[DFT-r2SCAN] orthorhombic intermetallic Ti5MoIr6 (Immm), 193Ir Mössbauer parameters: average isomer shift relative to Ir metal = 1.20 mm/s
[DFT-r2SCAN] Y2Ir4Ge3Si (P-4m2), 193Ir Mössbauer spectrum: average isomer shift relative to Ir metal = 0.25 mm/s
[DFT-r2SCAN] VMn3Ir4 (Pmmm), 193Ir Mössbauer spectrum: average isomer shift relative to Ir metal = 0.83 mm/s